compound	space group	functional	remark	magnetic moment per formula unit [μB]
orthorhombic EuFeO$_{3}$	-	r2SCAN+U	-	6.0
calcite-type manganese carbonate	-	PBE0	-	0.00
CrFeAs$_{2}$	#164	WC	another spin order may be lower	2.51
TlUVO$_{6}$	#14	r²SCAN	-	0.00